Simulation summary

Compound  Symmetry  Case  Functional  Result
NpRbCsS3  C2/c  -  r2SCAN+rVV10  electron DOS effective mass 7.0 m_0; effective density of states at the conduction band edge at 300 K 4.6e+20 per cm³; spacing of the two lowest conduction bands in the spin channel of the CBM 0.05 eV; absolute energy difference between the majority- and minority-spin conduction band edges 1.14 eV; mh* 6.1 m_0; m*_DOS,h 5.3 m_0
AgGaSe2  R-3m  -  rMS-RPBEl  density of states N(E) averaged over approximately EF ± 0.2 eV 0.313 states/eV per atom; mean magnitude of the group velocity on the Fermi surface 4.581 10⁵ m/s
HfPSe  P4/nmm  -  r2SCAN+rVV10  volume 19 Å3/atom
ordered MgSn0.5Si0.5P2  I-4  p-type conduction  r2SCAN + spin-orbit coupling  maximum S²σ/τ at 300 K for abs(S) ≥ 100 μV/K 27 ×10¹⁰ W/(m K² s)
CaZnTe2O6  C2/c  -  r2SCAN+rVV10  stiffness matrix element C46 3.1 GPa
FeIr5Al4  P4/mmm  -  DFT (r2SCAN)  iron site moment 3.40 μ_B
GaV4C2S  P-6m2  -  DFT (r2SCAN)  plasma frequency 3.73 eV; root mean square (RMS) electron velocity on the Fermi surface 2.97 ×10⁵ m/s; ρλ 12.1 ×10⁻¹⁶ Ω m²; smallest principal plasma frequency 1.78 eV; maximum plasma energy ħω_p 4.40 eV; resistivity–mean free path product along the best axis 8.97 ×10⁻¹⁶ Ω m²
K2BC3N3  Fdd2  -  r2SCAN shifted to the HSE06 gap  n(0) 1.80; ε_inf 3.24; n at 589 nm 1.89; Δn(λ → ∞) 0.277; birefringence at a wavelength of 589 nm 0.342; Abbe's number 11